Computed values

crystal; symmetry; theory; formation energy [eV/atom]
monoclinic Ga6P3SbAs2; Cm; r2SCAN; -0.4